Q: What does r2SCAN give for zinc sulfide (P3m1) (at 300 kelvin)?
A: The phononic part of the thermal conductivity for heat flow along the crystallographic a axis is 31 W m⁻¹ K⁻¹, the lattice thermal conductivity along [010] is 31 W m⁻¹ K⁻¹ and the lattice thermal conductivity along [001] is 27 W m⁻¹ K⁻¹.
Experiment gives ZnS (wurtzite, P63mc) a thermal conductivity of 27 W/(m K) (in the basal plane). Experiment gives ZnS (zincblende, F-43m) a thermal conductivity of 26.4 W/(m K) (273 K, mineral).